Task: estimate the phonons alone in r2SCAN, at 300 K result for tetragonal ordered Ti2Ga2.5Al0.5 in P4/m (spin-orbit: if heavy).
Answer: ρ_ph(300 K) from r2SCAN with any SOC correction 26.62 micro-ohm cm and r2SCAN electron mean free path at 300 K, including any spin-orbit correction 6.0 nm

Task: estimate the the Boltzmann equation for a metal (on r2SCAN's electron-phonon coupling, with PBEsol's spin-orbit correction) result for trigonal Zr4P3Te2 in P-3m1 (spin-orbit: if heavy).
Answer: ρ_ph(300 K) from r2SCAN with any SOC correction 81.11 micro-ohm cm, phonon-limited resistivity along the most conductive direction at 300 K 55.86 micro-ohm cm, resistivity anisotropy ρ_max/ρ_min 15.16, r2SCAN electron mean free path at 300 K, including any spin-orbit correction 3.0 nm, r2SCAN Drude scattering time τ of electrons at 300 K, including any SOC correction 5.1 fs and electrical resistivity of a square nanowire 8 nm wide at 300 K (r2SCAN, with any SOC correction) 68.6 micro-ohm cm